We ran MACE-MPA-0 (machine-learned potential) on orthorhombic PtMoW$_2$ [Pmmm] and found that its lowest optical phonon at the zone centre (negative if imaginary) is -36.80 cm⁻¹. When stannite Cu2CdSnSe4 [I-42m] (-3.6% biaxial strain in the (100) plane) is calculated with r2SCAN meta-GGA, the lowest optical phonon at the zone centre (negative if imaginary) is 38.45 cm⁻¹. When Ta2V2CN3 [Pm] is calculated with DFT (PBEsol), the lowest optical phonon at the zone centre (negative if imaginary) is 163.0 cm⁻¹, the electron-phonon coupling constant λ is 0.306 and the electrons' mean free path at 300 K is 5.021 nm. We ran MACE-MPA-0+D3(BJ) (machine-learned potential) on orthorhombic CuNCO [Cmcm] and found that its lowest optical phonon at the zone centre (negative if imaginary) is -126.1 cm⁻¹. When monoclinic ScYRb$_2$S$_4$ [P2/m] is calculated with DFT (PBEsol), the lowest optical phonon at the zone centre (negative if imaginary) is 65.48 cm⁻¹, the mean electronic relative permittivity is 5.428 and the long-wavelength refractive index (mean over directions) is 2.330. We ran r2SCAN meta-GGA on cubic PdMnHf$_2$ [Fm$\bar{3}$m] and found that its lowest optical phonon at the zone centre (negative if imaginary) is 150.4 cm⁻¹. We ran HISS on cubic GaCoGe [F$\bar{4}$3m] and found that its lowest optical phonon at the zone centre (negative if imaginary) is 189.1 cm⁻¹. When NbWSiC3 [P3m1] (-1.6% biaxial strain in the (10-10) plane) is calculated with PET-OMat-S (machine-learned potential), the lowest optical phonon at the zone centre (negative if imaginary) is 54.32 cm⁻¹. We ran r2SCAN meta-GGA on cubic GaAgSc$_2$ [Fm$\bar{3}$m] and found that its lowest optical phonon at the zone centre (negative if imaginary) is 86.71 cm⁻¹. When ScRhAu2 [I4/mmm] is calculated with DFT (PBEsol), the lowest optical phonon at the zone centre (negative if imaginary) is 88.77 cm⁻¹, the resistivity from phonons at 300 K (in the basal plane) is 20.67 μΩ cm, the resistivity from phonons at 300 K (along c) is 8.251 μΩ cm, the electron-phonon coupling constant λ is 0.133 and the electrons' mean free path at 300 K is 19.11 nm. We ran r2SCAN meta-GGA on rhombohedral MnCr$_3$Hf$_2$ [R$\bar{3}$m] (+1.2% uniaxial strain along [11-20]) and found that its lowest optical phonon at the zone centre (negative if imaginary) is 159.4 cm⁻¹. We ran PET-OMat-S+D3(BJ) (machine-learned potential) on HfZrS3Se [Pm] (+2% uniaxial strain along [001], other dimensions held) and found that its lowest optical phonon at the zone centre (negative if imaginary) is 63.18 cm⁻¹. When AsF4 [P1] is calculated with HSE06+D3(BJ), the lowest optical phonon at the zone centre (negative if imaginary) is 42.43 cm⁻¹. We ran r2SCAN meta-GGA on Mg2CdZnTe4 [Cm] and found that its lowest optical phonon at the zone centre (negative if imaginary) is 35.88 cm⁻¹, its mean electronic relative permittivity is 6.119 and its long-wavelength refractive index (mean over directions) is 2.474. We ran PET-OMat-S (machine-learned potential) on Ag2Tl [Cm] (on the lattice of Ag2Al) and found that its lowest optical phonon at the zone centre (negative if imaginary) is 58.36 cm⁻¹. When orthorhombic Mo$_2$ZrO$_8$ [Pmn2$_1$] (-2% uniaxial strain along [001]) is calculated with r2SCAN meta-GGA, the lowest optical phonon at the zone centre (negative if imaginary) is 27.55 cm⁻¹, the mean electronic relative permittivity is 3.476 and the long-wavelength refractive index (mean over directions) is 1.864. When YZn3Ni2 [Cmmm] is calculated with HSE06 hybrid DFT, the lowest optical phonon at the zone centre (negative if imaginary) is -48.35 cm⁻¹. We ran DFT (PBEsol) on orthorhombic Ga$_2$In$_3$PAs$_4$ [Imm2] and found that its lowest optical phonon at the zone centre (negative if imaginary) is 42.22 cm⁻¹. We ran PET-MAD-S 1.6 (machine-learned potential) on tetragonal Hf$_2$Ge [I4/mcm] (+1% uniaxial strain along [110], other dimensions held) and found that its lowest optical phonon at the zone centre (negative if imaginary) is 81.62 cm⁻¹. We ran DFT (PBEsol) on cubic PdYLiGe [F$\bar{4}$3m] and found that its lowest optical phonon at the zone centre (negative if imaginary) is 136.9 cm⁻¹ and its birefringence (extraordinary less ordinary index) is 0.000. When WRuAl2 [Cmcm] is calculated with DFT (PBEsol), the lowest optical phonon at the zone centre (negative if imaginary) is -45.93 cm⁻¹. We ran MACE-MPA-0 (machine-learned potential) on tetragonal Ni$_5$SiP [P4/mmm] and found that its lowest optical phonon at the zone centre (negative if imaginary) is 127.3 cm⁻¹. When tetragonal Sr$_2$GeO$_4$ [I4/mmm] (+2% biaxial strain in the (001) plane, other dimensions held) is calculated with r2SCAN meta-GGA, the lowest optical phonon at the zone centre (negative if imaginary) is 120.0 cm⁻¹, the mean electronic relative permittivity is 3.760, the long-wavelength refractive index (mean over directions) is 1.939 and the birefringence (extraordinary less ordinary index) is -0.017. When tetragonal FeTi$_4$ [I4/m] (at 6 GPa) is calculated with PET-OMat-S (machine-learned potential), the lowest optical phonon at the zone centre (negative if imaginary) is 73.29 cm⁻¹.